- LaCuSe₂ in P2₁/c: DFT (r2SCAN) density 6.40 g/cm^3, formation energy ΔEcp relative to the most competing phases -17 meV per atom, cohesive energy per atom 4.76 eV/atom; vs observed: density = 6.65 g/cm³ (monoclinic, X-ray)
- AgGeI₃ in P6₃22: r2SCAN+rVV10 density 5.71 g/cm^3, formation energy ΔEcp relative to the most competing phases 55 meV per atom, cohesive energy per atom 2.55 eV/atom
- LaFe₃Si₂ in P6/mmm: DFT (r2SCAN) density 6.48 g/cm^3, formation energy ΔEcp relative to the most competing phases 155 meV per atom, cohesive energy per atom 4.84 eV/atom, DOS(EF) 0.65 per eV per atom
- NbOBr₂ in P-1: r2SCAN+D4 density 4.79 g/cm^3
- NaLaCoWO₆ in P2₁: r2SCAN+U density 6.86 g/cm^3, formation energy ΔEcp relative to the most competing phases -10 meV per atom
- CaAl2ThO6 in Pmc21: DFT (r2SCAN) density 6.64 g/cm^3, cohesive energy per atom 6.78 eV/atom
- GePN3 in Cc: DFT (r2SCAN) density 4.03 g/cm^3, cohesive energy per atom 4.60 eV/atom
- NaAg in Pm-3m: DFT (r2SCAN) density 4.95 g/cm^3, DOS(EF) 0.26 per eV per atom
- TcO(SO4)·H2O in Cc: DFT (r2SCAN) density 3.30 g/cm^3, formation energy ΔEcp relative to the most competing phases 45 meV per atom, cohesive energy per atom 4.39 eV/atom
- LiB in P6/mmm: r2SCAN+rVV10 density 1.30 g/cm^3, formation energy ΔEcp relative to the most competing phases 133 meV per atom, cohesive energy per atom 4.06 eV/atom, DOS(EF) 0.14 per eV per atom
- Na₄GeO₄ in I-42m: DFT (r2SCAN) density 3.05 g/cm^3, formation energy ΔEcp relative to the most competing phases 109 meV per atom, cohesive energy per atom 3.94 eV/atom
- NaNi₃GaO₅ in R3m: DFT (r2SCAN) density 5.97 g/cm^3, formation energy ΔEcp relative to the most competing phases 98 meV per atom, cohesive energy per atom 4.63 eV/atom, DOS(EF) 0.01 per eV per atom
- PrFeRu₃Si₄ in I4/mmm: DFT (r2SCAN) density 7.70 g/cm^3, DOS(EF) 0.353 per eV per atom
- MgCu₂Si₂ in I4/mmm: DFT-PBEsol density 4.67 g/cm^3, DOS(EF) 0.32 per eV per atom
- Mg₂SiSe₄ in Pna2₁: DFT (r2SCAN) density 3.54 g/cm^3, formation energy ΔEcp relative to the most competing phases 65 meV per atom, cohesive energy per atom 3.62 eV/atom
- AgHgTeBr in Pbam: r2SCAN+rVV10 density 7.05 g/cm^3, formation energy ΔEcp relative to the most competing phases 25 meV per atom, cohesive energy per atom 2.29 eV/atom